Computed values

We ran r²SCAN on glassy Si$_{0.6}$Mg$_{0.4}$O$_{0.73}$N$_{0.58}$ (remark: a learned potential made the glass) and found that its static dielectric constant is 8.491.
We ran r2SCAN+SOC on AgInTe2 in I-42d (-1.6% biaxial strain in the (100) plane) and found that its energy relative to the unstrained cell is 2.254 meV/atom and its mean in-plane stress, positive in tension is -0.668 GPa.